{"compound": "Be3MgCd2Se6", "space_group": "C2", "method": "PET-MAD-S 1.6 (machine-learned potential)", "volume of the conventional unit cell [Å³]": 530.5, "number of atoms in the cell": 24}
{"compound": "Zr2MgAl", "space_group": "Pmmm", "method": "SevenNet-0 (machine-learned potential)", "remark": "doubtful: it relaxed to a cell whose proportions differ from the given one's by over 8%", "volume of the conventional unit cell (Z = 1) [Å³]": 82.87}
{"compound": "orthorhombic Sr₃Mn₃BiP₃", "space_group": "Fmmm", "method": "r2SCAN", "volume of the conventional unit cell [Å³]": 1977, "number of formula units Z": 8, "volume per atom [Å³]": 24.71}
{"compound": "stishovite (SiO2)", "space_group": "P42/mnm", "method": "BLYP", "volume of the conventional unit cell (Z = 2) [Å³]": 49.40}
{"compound": "monoclinic NbVS₅", "space_group": "P2₁/m", "method": "r2SCAN+rVV10", "volume of the conventional unit cell (Z = 2) [Å³]": 264.6}
{"compound": "BeMg3S4", "space_group": "P-43m", "method": "HSEsol", "volume of the conventional unit cell (Z = 1) [Å³]": 159.9, "volume per atom [Å³]": 19.99}
{"compound": "orthorhombic SrYAgSSe₂", "space_group": "Cmcm", "method": "r2SCAN", "volume of the conventional unit cell (24 atoms) [Å³]": 591.1}
{"compound": "cubic Ta₄CoRu₃", "space_group": "Im3̄m", "method": "r2SCAN", "volume of the conventional unit cell [Å³]": 247.7, "number of atoms in the cell": 16, "volume per atom [Å³]": 15.48}